Simulation summary

Calculations on Zr3TaC2N2 [R-3m] with linear response in r²SCAN yield an e-ph coupling parameter λ from the r²SCAN meta-GGA of 0.70.